DFT results

crystal & symmetry & functional & result \\
\hline
SrBi3O6 & R-3 & r²SCAN & cell volume V (hexagonal axes, Z = 6) 986.4 Å³ \\
AlGa7P4As4 & P-1 & PET-OMat-S (machine-learned potential) & unit cell volume 295.1 Å³; number of formula units Z 1 \\
intermetallic MnPt$_6$In & Fm-3m, no. 225 & r²SCAN & unit-cell volume 500.2 Å³; number of atoms in the cell 32 \\
CaNd3Ta2N6 & C2/m & r²SCAN & cell volume V 330.2 Å³; number of formula units Z 2 \\